Compound, Symmetry, Theory, Result
TiTaNbC3, P4mm, PET-OMat-S (machine-learned potential), volume of the unit cell 131.9 Å³; number of atoms in the cell 12
In4Sn4Bi3, P-1, r2SCAN+rVV10, unit cell volume (Z = 1) 311.5 Å³
ScGaO3, P63/mmc, PBEsol, unit-cell volume (Z = 2) 109.5 Å³
Zr2NbRh5, Pbam, r²SCAN, volume of the unit cell (16 atoms) 257.4 Å³
AuIn7Ga24O48, P1, HSE06, volume of the conventional unit cell (80 atoms) 914.4 Å³
Hg5S3SeTe, Imm2, LDA, unit cell volume 542.6 Å³; number of atoms in the cell 20; volume per atom 27.13 Å³
CoCuGaAs, Pmn21, r²SCAN, cell volume V (Z = 2) 110.2 Å³; volume per atom 13.78 Å³
hcp platinum, -, EAM (force field), conventional cell volume 30.48 Å³; number of atoms in the cell 2
ZnCdCo4O8, F-43m, CHGNet 0.3.0 (machine-learned potential), cell volume 584.7 Å³; number of formula units Z 4
Mn3Cu3ZnAl5, P4mm, PBEsol, volume of the unit cell 152.5 Å³; number of atoms in the cell 12
Ra2HfO4, I4/mmm, HSE06, volume of the unit cell 246.0 Å³; number of atoms in the cell 14; volume per atom 17.57 Å³
Mn12Ge2SnSi, Fm-3, PBEsol, unit-cell volume 735.6 Å³; number of atoms in the cell 64